Computed values

Crystal & Space group & Case & Theory & Remark & Result \\
\hline
Hf$_{3}$CoTe & P2$_{1}$/m & - & DFT (r2SCAN) & - & resistivity times mean free path along worst axis 32.4 ×10⁻¹⁶ Ω m² \\
TaMn & Pm-3m & (110) surface plane, 6.4 Å thin film & optPBE-vdW & doubtful: it includes the strain energy of another functional's geometry & surface energy 3.01 J/m² \\
Y$_{4}$Mg$_{5}$In & C2/m & - & DFT (r2SCAN) & - & hydrostatic bulk modulus 45.9 GPa \\
Lu$_{2}$AsBi & R-3m & - & optB88-vdW & - & energy of formation -1.12 eV per atom \\